orthorhombic cesium tetrachloroferrate(III) in Pnma was studied in r2SCAN+U+rVV10, where its bulk over shear modulus equals 3.36, its longitudinal sound speed equals 2.46 km/s, its transverse sound speed equals 1.14 km/s, its mean sound speed equals 1.28 km/s, its Debye temperature equals 121 K and its minimum lattice thermal conductivity equals 0.26 W/(m K).

Within r2SCAN+rVV10, orthorhombic Ba₄Se₃S in Cmmm is found to have a bulk over shear modulus of 1.73, a longitudinal sound speed of 3.93 km/s, a transverse sound speed of 2.24 km/s, a mean sound speed of 2.49 km/s, a Debye temperature of 226 K and a minimum lattice thermal conductivity of 0.44 W/(m K).

monoclinic ZnSiP in C2/m was studied in r²SCAN, where its bulk over shear modulus equals 1.77, its longitudinal sound speed equals 5.82 km/s, its transverse sound speed equals 3.30 km/s, its mean sound speed equals 3.67 km/s, its Debye temperature equals 409 K and its minimum lattice thermal conductivity equals 0.97 W/(m K).

hexagonal Pd₆InSb in P-6m2 was studied in r²SCAN (remark: metallic, and in good metals electrons carry most of the heat), where its bulk over shear modulus equals 3.94, its longitudinal sound speed equals 4.39 km/s, its transverse sound speed equals 1.91 km/s, its mean sound speed equals 2.16 km/s, its Debye temperature equals 255 K and its minimum lattice thermal conductivity equals 0.72 W/(m K).